| Crystal | Symmetry | Method | Result |
|---|---|---|---|
| Pd3NiS4 | P42/m | DFT-PBEsol | unit cell volume 259.9 Å³; number of formula units Z 2 |
| Ba4ZnO5 | I4 | DFT-PBEsol | unit-cell volume 380.2 Å³; number of atoms in the cell 20 |
| PbBeO2 | C2221 | r2SCAN+rVV10 | unit cell volume (16 atoms) 214.9 Å³ |
| Rb4BaLa2ThO8 | Cmce | DFT (r2SCAN) | cell volume V (Z = 4) 1293 Å³; volume per atom 20.21 Å³ |
| Au2AgSn | Fm-3m | DFT (r2SCAN) | unit cell volume 309.0 Å³; number of atoms in the cell 16 |
| beta-NiMn | - | DFT-PBEsol | volume of the unit cell 23.75 Å³; number of atoms in the cell 2 |
| InBGa4Al6Sb12 | Cm | DFT-PBEsol | volume of the conventional unit cell 1359 Å³; number of formula units Z 2; volume per atom 28.32 Å³ |
| In4PN3 | P-43m | PET-OMAD-S (machine-learned potential) | unit cell volume (Z = 1) 141.6 Å³; volume per atom 17.70 Å³ |
| W3GeSi5 | Cm | DFT-PBEsol | conventional cell volume (Z = 2) 245.9 Å³ |
| InGaN2 | P-4m2 | PBE+D3 | cell volume 55.38 Å³; number of atoms in the cell 4; volume per atom 13.85 Å³ |
| Ag2GeS2Te | Cmc21 | PET-OMat-S (machine-learned potential) | volume of the unit cell (24 atoms) 620.3 Å³; volume per atom 25.85 Å³ |
| NbPtZn | P-6m2 | PET-MAD-S 1.6 (machine-learned potential) | unit cell volume 46.42 Å³; number of formula units Z 1 |
| PbSn | Pm-3m | DFT (LDA) | volume of the conventional unit cell (2 atoms) 55.61 Å³; volume per atom 27.81 Å³ |
| Ag2Cu4Pt | Imm2 | DFT (r2SCAN) | cell volume 193.0 Å³; number of atoms in the cell 14 |
| ScAl3As4S16 | I-4 | DFT-PBEsol | conventional cell volume (Z = 2) 1146 Å³ |
| Cd5ZnO6 | P-4m2 | hybrid DFT (HSE06) | unit cell volume (12 atoms) 228.0 Å³; volume per atom 19.00 Å³ |
| AgCu2SbS4 | I-42m | DFT (r2SCAN) | conventional cell volume 333.3 Å³; number of atoms in the cell 16 |
| YAuOSe | Cmme | DFT (r2SCAN) | unit cell volume 300.8 Å³; number of atoms in the cell 16 |
| Ti2CO | R-3m | DFT-PBEsol | unit cell volume (hexagonal axes) 117.8 Å³; number of atoms in the cell 12 |
| LiNbO3 | C2/m | PET-OMat-S (machine-learned potential) | cell volume (20 atoms) 259.9 Å³ |
| MgLaAu2Zn2 | P-3m1 | DFT-PBEsol | volume of the conventional unit cell (Z = 1) 119.5 Å³; volume per atom 19.92 Å³ |
| Al3RhGa2 | Immm | r2SCAN+rVV10 | unit cell volume (12 atoms) 189.6 Å³ |
| TiCo | Pm-3m | DFT (r2SCAN) | volume of the unit cell (Z = 1) 26.68 Å³ |
| Mg2RhB6 | Pbam | DFT (r2SCAN) | cell volume 335.5 Å³; number of formula units Z 4 |